{"compound": "ZrTiGe2N5", "space_group": "P-6m2", "method": "r2SCAN", "conventional cell volume (9 atoms) [Å³]": 107.3}